Calculated properties

ScTiAs (space group P4/nmm, #129); r²SCAN; plasma frequency: 2.43 eV; rms Fermi velocity: 2.23 ×10⁵ m/s; resistivity times mean free path: 20.4 ×10⁻¹⁶ Ω m²; lowest plasma frequency: 1.69 eV; highest plasma frequency: 2.73 eV; resistivity times mean free path along best axis: 16.5 ×10⁻¹⁶ Ω m²
Y₂Pt₁₀In₃Ga (space group Amm2, #38), on the lattice of Y2Pt10Al3Ga; SCAN+rVV10; density of states within about 0.4 eV of the Fermi level: 0.267 states/eV per atom
Rh₅IrS₈ (space group F4̄3m, #216); r²SCAN; states at the Fermi level per eV per atom of its element (Rh 4d): 0.47; states at the Fermi level per eV per atom of its element (Ir 5d): 0.78; states at the Fermi level per eV per atom of its element (S 3p): 0.27
Gd₃ZnAlS₇ (space group P6₃, #173), at 300 K; r²SCAN; lattice thermal conductivity (a): 1.2 W/(m K); lattice thermal conductivity (b): 1.2 W/(m K); lattice thermal conductivity (c): 2.1 W/(m K)
chalcopyrite CuGaSe2 (space group I-42d), interstitial Se; r2SCAN with HSE06 band edges; emission width at 300 K (electron capture at charge +1): 0.22 eV
Zr₈C₃O₂ (space group C2/m, #12); r²SCAN; bulk modulus: 170 GPa
HgCu (space group P6̄m2, #187); sX-LDA (remark: doubtful); mean Fermi velocity: 14.59 10⁵ m/s
Nb2Mo3O14 (space group P21/m); r2SCAN+U; static dielectric constant: 28
Ir₂InGa (space group P4/mmm, #123); r²SCAN; mean interband ε2 from 800 to 2500 nm: 16
BaAu₂GaGe (space group I4̄m2, #119); r²SCAN; absorption of a small sphere in water (400 to 700 nm): 20 μm²/μm³; absorption of a small sphere in water (700 to 1350 nm): 4.8 μm²/μm³
Ti2Al5 (space group R-3m); GGA-PBEsol; computed band gap: 0.0 eV
Pt₃Ag₂ (space group C2/m, #12); HSE06; density of states within about 0.4 eV of the Fermi level: 0.520 states/eV per atom